* tetragonal C20H20CuF6N4P (I-4, tetragonal): r²SCAN+rVV10 shifted to the HSE06 gap long-wavelength refractive index 1.72, ε_∞ 2.97, n(589 nm) 1.78, optical birefringence (λ → ∞) 0.059, birefringence at 589 nm 0.064, Abbe no. 14
* monoclinic LiRbSi2O5 (P21, monoclinic): r²SCAN shifted to the HSE06 gap long-wavelength refractive index 1.55, ε_∞ 2.42, n(589 nm) 1.57, optical birefringence (λ → ∞) 0.013, birefringence at 589 nm 0.013, Abbe no. 78
* monoclinic CdBF5 (C2/c, monoclinic): r²SCAN shifted to the HSE06 gap long-wavelength refractive index 1.39, ε_∞ 1.93, n(589 nm) 1.39, optical birefringence (λ → ∞) 0.026, birefringence at 589 nm 0.028, Abbe no. 96
* AgRuBrCl6 (P1): r²SCAN+rVV10 shifted to the HSE06 gap long-wavelength refractive index 2.54, ε_∞ 6.46, optical birefringence (λ → ∞) 0.500, birefringence at 589 nm 1.783, direct-transition absorption onset at α = 1 × 10⁴ cm⁻¹ 1.34 eV, calculated absorption onset energy minus bandgap 0.11 eV
* monoclinic HfSe3 (P21/m, monoclinic): r²SCAN+rVV10 shifted to the HSE06 gap long-wavelength refractive index 3.09, ε_∞ 9.55, n(589 nm) 3.66, optical birefringence (λ → ∞) 0.755, birefringence at 589 nm 1.144, direct-transition absorption onset at α = 1 × 10⁴ cm⁻¹ 1.58 eV
* Li2CdSnS4 (Pmn21): r²SCAN shifted to the HSE06 gap long-wavelength refractive index 2.17, ε_∞ 4.69, n(589 nm) 2.27, optical birefringence (λ → ∞) 0.012, birefringence at 589 nm 0.015, Abbe no. 14
* trigonal MoW2Te2Se4 (P3m1, trigonal): r²SCAN+rVV10 shifted to the HSE06 gap long-wavelength refractive index 3.63, ε_∞ 13.2, n(589 nm) 4.33, optical birefringence (λ → ∞) 0.780, birefringence at 589 nm 1.187, direct-transition absorption onset at α = 1 × 10⁴ cm⁻¹ 1.51 eV
* orthorhombic Y(HSeO3)(SeO3)·2H2O (P212121, orthorhombic): r²SCAN+rVV10 shifted to the HSE06 gap long-wavelength refractive index 1.74, ε_∞ 3.01, n(589 nm) 1.76, optical birefringence (λ → ∞) 0.039, birefringence at 589 nm 0.041, Abbe no. 45
* Al4SnO7 (Pmn21): r²SCAN shifted to the HSE06 gap long-wavelength refractive index 1.73, ε_∞ 3.01, n(589 nm) 1.77, optical birefringence (λ → ∞) 0.042, birefringence at 589 nm 0.050, Abbe no. 32
* RbLiMgS2 (I-4m2): r²SCAN shifted to the HSE06 gap long-wavelength refractive index 1.91, ε_∞ 3.65, n(589 nm) 1.96, optical birefringence (λ → ∞) 0.018, birefringence at 589 nm 0.019, Abbe no. 24
* Sr2P2O7 (C2/m): r²SCAN shifted to the HSE06 gap long-wavelength refractive index 1.59, ε_∞ 2.53, n(589 nm) 1.60, optical birefringence (λ → ∞) 0.022, birefringence at 589 nm 0.023, Abbe no. 78
* orthorhombic Ag2TlRbCl4 (I222, orthorhombic): r²SCAN+rVV10 shifted to the HSE06 gap long-wavelength refractive index 1.94, ε_∞ 3.75, n(589 nm) 2.00, optical birefringence (λ → ∞) 0.072, birefringence at 589 nm 0.074, Abbe no. 21
* orthorhombic ThPr2S5 (Pnma, orthorhombic): r²SCAN shifted to the HSE06 gap long-wavelength refractive index 2.65, ε_∞ 7.02, n(589 nm) 2.83, optical birefringence (λ → ∞) 0.040, birefringence at 589 nm 0.052, direct-transition absorption onset at α = 1 × 10⁴ cm⁻¹ 2.76 eV
* KBe2ScCl8 (R-3): r²SCAN+rVV10 shifted to the HSE06 gap long-wavelength refractive index 1.77, ε_∞ 3.12, n(589 nm) 1.80, optical birefringence (λ → ∞) 0.009, birefringence at 589 nm 0.012, Abbe no. 34
* Eu(OH)Cl (P63mc): r²SCAN shifted to the HSE06 gap long-wavelength refractive index 1.80, ε_∞ 3.23, n(589 nm) 1.87, optical birefringence (λ → ∞) 0.035, birefringence at 589 nm 0.054, direct-transition absorption onset at α = 1 × 10⁴ cm⁻¹ 3.19 eV
* Rb2Ce2PaSe6 (C2/m): r²SCAN+rVV10 shifted to the HSE06 gap long-wavelength refractive index 2.15, ε_∞ 4.61, n(589 nm) 2.29, optical birefringence (λ → ∞) 0.174, birefringence at 589 nm 0.262, direct-transition absorption onset at α = 1 × 10⁴ cm⁻¹ 2.29 eV
* SrCu3O4 (Cmmm): r²SCAN shifted to the HSE06 gap long-wavelength refractive index 2.26, ε_∞ 5.10, n(589 nm) 2.43, optical birefringence (λ → ∞) 0.705, birefringence at 589 nm 0.932, Abbe no. 8.5
* tetragonal CdRb2CsH5 (I4/mcm, tetragonal): r²SCAN shifted to the HSE06 gap long-wavelength refractive index 1.72, ε_∞ 2.96, n(589 nm) 1.77, optical birefringence (λ → ∞) 0.025, birefringence at 589 nm 0.028, Abbe no. 21
* tetragonal Ti2PaScO8 (I-4, tetragonal): r²SCAN shifted to the HSE06 gap long-wavelength refractive index 2.25, ε_∞ 5.08, n(589 nm) 2.32, optical birefringence (λ → ∞) 0.095, birefringence at 589 nm 0.104, Abbe no. 26
* cubic Li2Po (Fm-3m, cubic): r²SCAN shifted to the HSE06 gap with spin–orbit coupling long-wavelength refractive index 2.39, ε_∞ 5.72, n(589 nm) 2.68, direct-transition absorption onset at α = 1 × 10⁴ cm⁻¹ 2.02 eV, calculated absorption onset energy minus bandgap 0.07 eV, direct-transition absorption onset at α = 10 × 10⁴ cm⁻¹ 3.32 eV
* rhombohedral PuY3K3S8 (R-3m, rhombohedral): r²SCAN+rVV10 shifted to the HSE06 gap long-wavelength refractive index 2.15, ε_∞ 4.60, n(589 nm) 2.31, optical birefringence (λ → ∞) 0.192, birefringence at 589 nm 0.323, direct-transition absorption onset at α = 1 × 10⁴ cm⁻¹ 2.23 eV
* Rb3Bi(AsO4)2 (P-3m1): r²SCAN shifted to the HSE06 gap with spin–orbit coupling long-wavelength refractive index 1.81, ε_∞ 3.27, n(589 nm) 1.85, optical birefringence (λ → ∞) 0.022, birefringence at 589 nm 0.024, Abbe no. 25
* Rb2SrRu2O7 (I4/mmm): r²SCAN shifted to the HSE06 gap long-wavelength refractive index 2.58, ε_∞ 6.68, n(589 nm) 3.15, optical birefringence (λ → ∞) 0.149, birefringence at 589 nm 0.571, direct-transition absorption onset at α = 1 × 10⁴ cm⁻¹ 1.77 eV
* trigonal GdSmO2Se (P3m1, trigonal): r²SCAN shifted to the HSE06 gap long-wavelength refractive index 2.26, ε_∞ 5.09, n(589 nm) 2.33, optical birefringence (λ → ∞) 0.038, birefringence at 589 nm 0.039, Abbe no. 23
* Ba3FeSbO7 (I4mm): r²SCAN+U shifted to the HSE06 gap long-wavelength refractive index 2.03, ε_∞ 4.12, n(589 nm) 2.09, optical birefringence (λ → ∞) 0.002, birefringence at 589 nm 0.007, direct-transition absorption onset at α = 1 × 10⁴ cm⁻¹ 3.23 eV
* PbCu(SO4)(OH)2 (P21/m): r²SCAN+rVV10 shifted to the HSE06 gap long-wavelength refractive index 1.76, ε_∞ 3.11, n(589 nm) 1.78, optical birefringence (λ → ∞) 0.027, birefringence at 589 nm 0.030, Abbe no. 57 [lab value: refractive index = 1.83 (linarite, at 589 nm, birefringent, single value), size of the birefringence = 0.05 (linarite)]
* triclinic VSnTlF6 (P1, triclinic): r²SCAN+U shifted to the HSE06 gap long-wavelength refractive index 1.70, ε_∞ 2.89, n(589 nm) 1.73, optical birefringence (λ → ∞) 0.056, birefringence at 589 nm 0.060, Abbe no. 39
* monoclinic In3YS6 (P21/m, monoclinic): r²SCAN shifted to the HSE06 gap long-wavelength refractive index 2.71, ε_∞ 7.35, n(589 nm) 2.99, optical birefringence (λ → ∞) 0.082, birefringence at 589 nm 0.187, direct-transition absorption onset at α = 1 × 10⁴ cm⁻¹ 2.30 eV
* trigonal NpMgYO6 (P-31c, trigonal): r²SCAN shifted to the HSE06 gap long-wavelength refractive index 2.10, ε_∞ 4.42, n(589 nm) 2.18, optical birefringence (λ → ∞) 0.079, birefringence at 589 nm 0.087, Abbe no. 17
* tetragonal MnCd4Te5 (I-4, tetragonal): r²SCAN+rVV10 shifted to the HSE06 gap long-wavelength refractive index 2.65, ε_∞ 7.01, n(589 nm) 3.05, optical birefringence (λ → ∞) 0.001, birefringence at 589 nm 0.010, direct-transition absorption onset at α = 1 × 10⁴ cm⁻¹ 1.96 eV
* rhombohedral PtZnF6 (R-3, rhombohedral): r²SCAN shifted to the HSE06 gap long-wavelength refractive index 1.72, ε_∞ 2.97, n(589 nm) 1.75, optical birefringence (λ → ∞) 0.021, birefringence at 589 nm 0.025, Abbe no. 33
* cubic CaK6Cl8 (Fm-3m, cubic): r²SCAN+rVV10 shifted to the HSE06 gap long-wavelength refractive index 1.53, ε_∞ 2.36, n(589 nm) 1.55, Abbe no. 50, direct-transition absorption onset at α = 1 × 10⁴ cm⁻¹ 6.70 eV, calculated absorption onset energy minus bandgap 0.01 eV